Calculated properties

formula, symmetry, functional, result
C5H5N3OS, "P21/c, No. 14", r2SCAN+rVV10, E_form -0.08 eV per atom
Sn4SbAsSe2, P2/m, r2SCAN+rVV10, CIELAB lightness L* 86; color coordinate a* 3; b* value 1; chroma C* 3
Mg2Cd3Se3Te2, R3m, DFT-HSE06, volume 30.5 Å³/atom
TiCuZn2, "F-43m, No. 216", DFT-r2SCAN, real part of the dielectric function at 633 nm 1.7; imaginary relative permittivity (2nk) at 633 nm 13